{"formula": "VWO5", "sg": "Pmn2_1", "xc": "PBE", "net moment [μB per formula unit]": 0.95}
{"formula": "Cs6CaP2Te", "sg": "R-3m", "xc": "PBE", "net moment [μB per formula unit]": 0.00}
{"formula": "Heusler Rh2MnSn", "xc": "PBEsol", "remark": "other calculations of this phase find no net moment", "net moment [μB per formula unit]": 4.70}
{"formula": "CoCu", "sg": "R-3m", "xc": "PBEsol", "remark": "other calculations of this phase find no net moment", "net moment [μB per formula unit]": 1.54}
{"formula": "monoclinic CuF2", "xc": "r²SCAN+U", "net moment [μB per formula unit]": 0.00}
{"formula": "LiGeBr3", "sg": "R3c", "xc": "r²SCAN+rVV10", "net moment [μB per formula unit]": 0.00}
{"formula": "AuTa2F12", "sg": "P-1", "xc": "r²SCAN+rVV10", "net moment [μB per formula unit]": 1.00}
{"formula": "BaPbRu2O6", "sg": "Imm2", "xc": "SCAN", "remark": "another spin order may be lower", "net moment [μB per formula unit]": 4.00}
{"formula": "Cu3TaTeS3", "sg": "R3m", "xc": "HSE06", "net moment [μB per formula unit]": 0.00}
{"formula": "RhPd4Ni4", "sg": "I4/mmm", "xc": "HSE12", "net moment [μB per formula unit]": 6.00}
{"formula": "K3Na3As2", "sg": "Pn-3m", "xc": "r2SCAN", "net moment [μB per formula unit]": 0.00}
{"formula": "LaTa2NbN6", "sg": "P2_12_12_1", "xc": "r2SCAN", "net moment [μB per formula unit]": 0.00}
{"formula": "CuMg2InS4", "sg": "Pmn2_1", "xc": "r2SCAN", "net moment [μB per formula unit]": 0.00}
{"formula": "L12 Fe3Ge", "xc": "LDA (VWN)", "net moment [μB per formula unit]": 6.14}
{"formula": "Mg5CdS6", "sg": "P31m", "xc": "r2SCAN", "net moment [μB per formula unit]": 0.00}
{"formula": "RbZrSe2", "sg": "R-3m", "xc": "r²SCAN+rVV10", "net moment [μB per formula unit]": 0.00}